Simulation summary

crystal; symmetry; method; hull distance [meV atom⁻¹]; cohesive energy [eV atom⁻¹]; ρ [g/cm³]; spin-orbit-corrected formation energy per atom [eV atom⁻¹]
Tl2TiCl2F4; C2/m; r2SCAN; 29; 4.19; 5.45; -2.484